{"formula": "P63/mmc WSe2(0001) on R3m MoS2(0001)", "measured": "the interface of WSe2 with MoS2: valence band offset 0.83 eV (WSe2's edge is the higher, monolayer heterobilayer with finite twist angle, at K, micro-XPS with STM/STS), conduction band offset 0.76 eV (WSe2's edge is the higher, monolayer heterobilayer with finite twist angle, at K, micro-XPS with STM/STS)", "xc": "r2SCAN+rVV10 with HSE06 band edges", "VBO (WSe2 − MoS2) [eV]": 0.68, "CBO (WSe2 − MoS2) [eV]": 0.69}
{"formula": "MgHf2MnIr2Al2", "sg": "No. 115", "xc": "r2SCAN", "magnetic moment [Bohr magnetons per atom]": 0.00}
{"formula": "Cd3Te2Se", "sg": "No. 9", "case": "absolute temperature 300 K", "xc": "r2SCAN+rVV10", "50% quantile of the κL-weighted phonon frequency distribution [1/cm]": 20, "90% quantile of the κL-weighted phonon frequency distribution [1/cm]": 55}
{"formula": "Cu2ScInO4", "sg": "No. 164", "case": "H interstitial defect (H_i)", "xc": "r2SCAN with HSE06 band edges", "unpaired-electron count n_unp at a net charge of +1": 0.00, "unpaired-electron count n_unp at a net charge of 0": 1}